DFT results

r²SCAN+rVV10 predicts that amorphous Si₂₈Te₇₂ (remark: a learned potential made the glass; this method failed its lab check; its conductivities tend to be low) has a thermal conductivity at room temperature from Allen-Feldman theory of 0.109 W/(m·K) and a thermal diffusivity at room temperature of 0.103 mm²/s.
HSE06 predicts that Hg₂GeSiP₄ (I4̄, No. 82) has a computed E_gap of 1.42 eV.